Simulation summary

Si7Se12S2 (space group I-4) was studied in HSE06, where its net moment equals 0.00 μB/formula unit.
trigonal Mg2CdP2 (space group P3m1) was studied in r²SCAN+rVV10, where its magnetic moment equals 0.00 μB/formula unit.
rhombohedral LiFeTi2O6 (space group R3) was studied in vdW-DF-cx+U (remark: not the ground state), where its total magnetic moment equals 5.0 μB/formula unit.
triclinic Li5Ni6O9 (space group P1) was studied in r²SCAN+U, where its magnetic moment equals 3.0 μB per formula unit.
monoclinic Sn7Ge3 (space group P2_1) was studied in r²SCAN, where its total spin moment equals 0.00 μB per formula unit.
rhombohedral Sr4Pt5Ge3 (space group R3) was studied in r²SCAN, where its net moment equals 0.00 μB/formula unit.
MnRuI6 (space group C2/m) was studied in mBEEF (remark: another spin order may be lower), where its magnetic moment equals 6.30 μB/formula unit.
Within rev-vdW-DF2, trigonal Sr2MgH6 (space group P-3m1) is found to have a magnetic moment per formula unit of 0.00 μB.